DFT results

## cubic zirconium(III) nitride
r2SCANh results
unit-cell volume: 95.84 Å³
number of atoms in the cell: 8

## Ga3 Ni1 Sr1 (I4mm, #107)
r2SCAN+rVV10 results
unit-cell volume (10 atoms): 188.5 Å³
volume per atom: 18.85 Å³

## Cd1 Mg2 Ti1 (P4/mmm, #123)
SG4 results
volume of the conventional unit cell (Z = 1): 77.19 Å³

## ReO3-type tungstic oxide
r²SCAN results
remark: doubtful: two programs disagree under PBEsol
unit-cell volume: 55.21 Å³
number of atoms in the cell: 4
volume per atom: 13.80 Å³

## Al1 Ga2 In1 O6 (Cm, #8)
MACE-MPA-0 (machine-learned potential) results
cell volume V: 227.9 Å³
number of formula units Z: 2

## Ga4 Hg1 Sb4 Te1 (R3m, #160)
r2SCAN+rVV10 results
volume of the conventional unit cell (hexagonal axes, Z = 3): 886.5 Å³
volume per atom: 29.55 Å³

## Pd1 Sn1 (Pm$\bar{3}$m, #221)
r²SCAN results
unit cell volume (2 atoms): 37.18 Å³
volume per atom: 18.59 Å³

## cubic rhenium(VI) oxide
r²SCAN results
volume of the unit cell: 53.37 Å³
number of formula units Z: 1

## Cs2ThI3Cl3 (P31m)
r²SCAN results
volume of the conventional unit cell: 401.7 Å³
number of atoms in the cell: 9

## Cs1 Hg1 Se3 Y1 (Cmcm, #63)
HSE results
conventional cell volume (24 atoms): 772.6 Å³

## As3 Co3 Ho1 Mn2 (Cmcm, #63)
GGA-PBE results
volume of the unit cell: 535.3 Å³
number of atoms in the cell: 36

## N1 Pb1 Zr2 (P6$_3$/mmc, #194)
r²SCAN results
unit cell volume: 143.2 Å³
number of formula units Z: 2
volume per atom: 17.90 Å³